According to EAM (force field), CoNiAg (space group P3m1) (remark: without LO-TO splitting) has a maximum zone-center phonon frequency (no LO-TO splitting) of 256 cm^-1.
According to DFT-r2SCAN, Pd3PtAg3 (space group R-3) has an interband imaginary permittivity ε″ at 3 eV of 10 and an interband imaginary permittivity ε″ at 5 eV of 4.9.